First-principles data

When γ-Mg2GeO4 (partner: Ag(111), face: (1 1 1)) is calculated with r2SCAN+rVV10, the Wad on Ag(111) (r²SCAN+rVV10) is 1.02 J/m², the r2SCAN+rVV10 wetting ratio with Ag(111) is 0.43 and the interface energy with Ag(111) (r2SCAN+rVV10) is 2.52 J/m².